GdAlH6 (space group R-3m) by r2SCAN meta-GGA => hole effective mass in the ab plane 1.1 m₀, hole effective mass along the c axis 0.62 m₀
CdSO3 (space group P21/c) by r2SCAN meta-GGA => mh* at 27° from [101] 1.1 m₀, mh* along [10−1] 2.0 m₀, hole mass along the b-axis 2.2 m₀
C3H6BrLiN2 (space group P21/c) by r2SCAN+rVV10 => hole mass along the b-axis 1.9 m₀, valence-band hole effective mass at an angle of 4° to the reciprocal axis a* 4.7 m₀, hole effective mass mh* at 4° from [001] 7.2 m₀
NaTl2VCl6 (space group C2/m) by r2SCAN+U+rVV10 => hole mass along the b-axis 1.8 m₀
Li2MnZrS4 (space group P2/m) by r2SCAN meta-GGA => hole mass along the b-axis 0.64 m₀, mh* along [101] 0.82 m₀, mh* along [10−1] 6.3 m₀
Rb4AsCl (space group I41/amd) by r2SCAN+rVV10 => hole effective mass in the ab plane 4.9 m₀, hole effective mass along the c axis 1.5 m₀
C16H8N2 (space group P-1) by r2SCAN+rVV10 => hole effective mass mh* at 5° from [100] 2.4 m₀, mh* at 7° from [011] 5.2 m₀, mh* at 8° from [11−1] 7.1 m₀
Cs2PbHg2Te4 (space group C2/m) by r2SCAN+rVV10 => hole mass along the b-axis 0.48 m₀, hole effective mass mh* at 3° from [001] 1.1 m₀, valence-band hole effective mass at an angle of 3° to the reciprocal axis a* 9.6 m₀
NaTlCl4 (space group I41/a) by r2SCAN+rVV10 => hole effective mass in the ab plane 3.8 m₀, hole effective mass along the c axis 24 m₀
Sc2InIO8 (space group Cmmm) by r2SCAN meta-GGA => hole mass along the b-axis 1.9 m₀, hole effective mass along a 1.9 m₀, hole effective mass along the c axis 2.3 m₀
Cs2UBr4F2 (space group C2/m) by r2SCAN+U => hole mass along the b-axis 4.2 m₀, hole effective mass perpendicular to the ab plane 7.5 m₀, hole effective mass along a 14 m₀
SiCCl3F3 (space group C2/m) by r2SCAN+rVV10 => valence-band hole effective mass at an angle of 2° to the reciprocal axis a* 3.2 m₀, hole effective mass mh* at 2° from [001] 4.6 m₀, hole mass along the b-axis 9.2 m₀
KBi3O4Cl2 (space group Cmcm) by r2SCAN meta-GGA => hole effective mass along the c axis 2.0 m₀, hole mass along the b-axis 2.2 m₀, hole effective mass along a 3.1 m₀
MgCl2·4H2O (space group Pbcn) by r2SCAN+rVV10 => hole effective mass along a 2.4 m₀, hole effective mass along the c axis 14 m₀, hole mass along the b-axis 40 m₀
K3Sm2TbSe6 (space group C2/m) by r2SCAN+rVV10 => hole mass along the b-axis 0.51 m₀, hole effective mass along a 0.52 m₀, hole effective mass perpendicular to the ab plane 2.8 m₀
KVCl2F2 (space group Cmmm) by r2SCAN+U => hole mass along the b-axis 9.4 m₀, hole effective mass along a 20 m₀, hole effective mass along the c axis 43 m₀
LiRhP4O12 (space group C2/c) by r2SCAN meta-GGA => hole effective mass mh* at 12° from [001] 17 m₀, hole mass along the b-axis 36 m₀, valence-band hole effective mass at an angle of 12° to the reciprocal axis a* 47 m₀
Na2Pb3ThS6 (space group C2/m) by r2SCAN+rVV10 => mh* at 15° from [101] 0.36 m₀, mh* at 16° from [10−1] 0.67 m₀, hole mass along the b-axis 0.88 m₀
Pb4GeTe5 (space group I4) by r2SCAN+rVV10 => hole effective mass in the ab plane 0.16 m₀, hole effective mass along the c axis 0.49 m₀
CsKS (space group Pnma) by r2SCAN+rVV10 => hole mass along the b-axis 2.6 m₀, hole effective mass along a 4.5 m₀, hole effective mass along the c axis 6.0 m₀
SnIr2S5 (space group P2/m) by r2SCAN+rVV10 => mh* at 14° from [10−1] 0.84 m₀, mh* at 15° from [101] 1.8 m₀, hole mass along the b-axis 2.9 m₀
Ag2InF5 (space group Cmcm) by r2SCAN meta-GGA => hole effective mass along the c axis 1.7 m₀, hole effective mass along a 14 m₀
NaAcSe2 (space group R-3m) by r2SCAN+rVV10 => hole effective mass in the ab plane 2.2 m₀, hole effective mass along the c axis 0.81 m₀
RbAcSnS4 (space group P21/m) by r2SCAN+rVV10 => hole mass along the b-axis 0.27 m₀, hole effective mass along a 3.9 m₀, hole effective mass perpendicular to the ab plane 19 m₀